Simulation summary

hexagonal WC (P-6m2), dilute Zn solute by DFT-r2SCAN (remark: it replaces W; with a chemical potential of -0.35 eV for the replaced atom) -> solution enthalpy referenced to the pure solute element 4.39 eV
orthorhombic intermetallic La3Ni3Zn (Cmcm), dilute-limit Nb incorporation by DFT-r2SCAN (remark: it replaces Zn; with a chemical potential of -0.55 eV for the replaced atom) -> solution enthalpy referenced to the pure solute element 1.13 eV
α-Hf, dilute-limit Ti incorporation by DFT-r2SCAN (remark: it replaces Hf) -> solution enthalpy referenced to the pure solute element 0.17 eV, solution energy at the solubility limit 0.19 eV, solute misfit volume -4.8 Å³ per solute atom
L12 CoPt3, dilute-limit Al incorporation by DFT-r2SCAN (remark: it replaces Co; with a chemical potential of -0.44 eV for the replaced atom) -> solution enthalpy referenced to the pure solute element -2.62 eV